Within r²SCAN, cubic Ba₂DySbO₆ [Fm3̄m] is found to have a strongest infrared line of 615 cm-1, a strongest infrared line's intensity of 3083 km/mol, a total infrared intensity of 8226 km/mol and a highest polar longitudinal frequency of 713 cm-1. Within r²SCAN, cubic Ba₃Zn₅In₂O₁₁ [F4̄3m] is found to have a strongest infrared line of 346 cm-1, a strongest infrared line's intensity of 4323 km/mol, a total infrared intensity of 12012 km/mol and a highest polar longitudinal frequency of 596 cm-1.